compound, symmetry, theory, unit cell volume (20 atoms) [Å³]
NaLa2TaS3O3, "Pc, No. 7", MACE-MPA-0+D3(BJ) (machine-learned potential), 378.2